Simulation summary

Task: estimate the r2SCAN meta-GGA result for Sr2Zn5Sn3 (space group P4mm).
Answer: average QTAIM atomic volume of Sr 20.2 Å^3, average QTAIM atomic volume of Zn 19.5 Å^3 and average QTAIM atomic volume of Sn 31.5 Å^3

Q: What does r2SCAN meta-GGA give for testibiopalladite (PdSbTe)?
A: The average QTAIM atomic volume of Pd is 19.4 Å^3, the average QTAIM atomic volume of Sb is 24.5 Å^3 and the average QTAIM atomic volume of Te is 28.3 Å^3.

Q: What does r2SCAN meta-GGA give for Ca4Zn2In (space group R-3m)?
A: The average QTAIM atomic volume of Ca is 18.0 Å^3, the average QTAIM atomic volume of Zn is 44.7 Å^3 and the average QTAIM atomic volume of In is 40.6 Å^3.

Q: What does r2SCAN meta-GGA give for VPd4Pt3 (space group Pmmn)?
A: The average QTAIM atomic volume of V is 9.2 Å^3, the average QTAIM atomic volume of Pd is 14.9 Å^3 and the average QTAIM atomic volume of Pt is 16.4 Å^3.

Task: estimate the r2SCAN+rVV10 result for NaInGe2Cl6 (space group C2/c).
Answer: average QTAIM atomic volume of Na 10.1 Å^3, average QTAIM atomic volume of In 31.4 Å^3, average QTAIM atomic volume of Ge 21.0 Å^3 and average QTAIM atomic volume of Cl 32.3 Å^3

Q: What does r2SCAN meta-GGA give for ScMn2BC (space group Cmcm)?
A: The average QTAIM atomic volume of Sc is 9.4 Å^3, the average QTAIM atomic volume of Mn is 10.6 Å^3, the average QTAIM atomic volume of B is 11.3 Å^3 and the average QTAIM atomic volume of C is 12.5 Å^3.

Task: estimate the r2SCAN meta-GGA result for Mg2Ag4Zn3 (space group C2/m).
Answer: average QTAIM atomic volume of Mg 6.0 Å^3, average QTAIM atomic volume of Ag 22.1 Å^3 and average QTAIM atomic volume of Zn 16.2 Å^3

Task: estimate the r2SCAN meta-GGA result for Sr3Ag2Ga7 (space group R-3m).
Answer: average QTAIM atomic volume of Sr 19.3 Å^3, average QTAIM atomic volume of Ag 21.5 Å^3 and average QTAIM atomic volume of Ga 22.2 Å^3

Task: estimate the r2SCAN+rVV10 result for Ba2CdBr6 (space group P21/c).
Answer: average QTAIM atomic volume of Ba 26.9 Å^3, average QTAIM atomic volume of Cd 16.7 Å^3 and average QTAIM atomic volume of Br 37.2 Å^3

Q: What does r2SCAN meta-GGA give for Sc3RuRh2Si3 (space group Amm2)?
A: The average QTAIM atomic volume of Sc is 10.2 Å^3, the average QTAIM atomic volume of Ru is 19.6 Å^3, the average QTAIM atomic volume of Rh is 19.8 Å^3 and the average QTAIM atomic volume of Si is 16.9 Å^3.

Q: What does r2SCAN meta-GGA give for La2NiPd (space group P21/m)?
A: The average QTAIM atomic volume of La is 23.7 Å^3, the average QTAIM atomic volume of Ni is 22.5 Å^3 and the average QTAIM atomic volume of Pd is 26.8 Å^3.

Task: estimate the r2SCAN meta-GGA result for Sr2YNbO6 (space group P21/c).
Answer: average QTAIM atomic volume of Sr 16.5 Å^3, average QTAIM atomic volume of Y 12.0 Å^3, average QTAIM atomic volume of Nb 8.8 Å^3 and average QTAIM atomic volume of O 14.5 Å^3